Simulation summary

With r2SCAN+rVV10, we obtain for C20H22O6 (space group C2) an elastic modulus c11 of 20.6 GPa, an elastic modulus c12 of 12.7 GPa, an elastic modulus c13 of 14.0 GPa, an elastic modulus c22 of 23.2 GPa, an elastic modulus c23 of 11.9 GPa and an elastic modulus c33 of 16.8 GPa.
With r²SCAN, we obtain for monoclinic Co4ZnGa11 (space group P2/m) an elastic modulus c46 of 0.6 GPa.
With r²SCAN, we obtain for orthorhombic Ti2ZnN (space group Cmcm) an elastic modulus c44 of 87.2 GPa, an elastic modulus c55 of 115 GPa and an elastic modulus c66 of 108 GPa.
With r²SCAN, we obtain for trigonal RbLiCrO4 (space group P31c) an elastic modulus c11 of 44.7 GPa, an elastic modulus c12 of 24.7 GPa, an elastic modulus c13 of 22.6 GPa, an elastic modulus c33 of 68.1 GPa, an elastic modulus c44 of 20.9 GPa and an elastic modulus c15 of 3.6 GPa.
With r2SCAN+rVV10, we obtain for monoclinic Ba3Ag2S4 (space group C2/m) an elastic modulus c46 of 3.4 GPa.
With r²SCAN, we obtain for RbNbO(P2O7) (space group P21/c) an elastic modulus c44 of 10.7 GPa, an elastic modulus c55 of 17.5 GPa, an elastic modulus c66 of 33.0 GPa, an elastic modulus c15 of 2.9 GPa, an elastic modulus c25 of 1.3 GPa and an elastic modulus c35 of -5.2 GPa.
Calculations on rhombohedral NiPd3Ga4 (space group R3) with r²SCAN yield an elastic modulus c11 of 233 GPa, an elastic modulus c12 of 118 GPa, an elastic modulus c13 of 108 GPa, an elastic modulus c33 of 229 GPa, an elastic modulus c44 of 55.8 GPa and an elastic modulus c14 of 5.4 GPa.
With r²SCAN, we obtain for orthorhombic Y2NiIrSi4 (space group Amm2) an elastic modulus c11 of 194 GPa, an elastic modulus c12 of 85.9 GPa, an elastic modulus c13 of 134 GPa, an elastic modulus c22 of 183 GPa, an elastic modulus c23 of 95.0 GPa and an elastic modulus c33 of 216 GPa.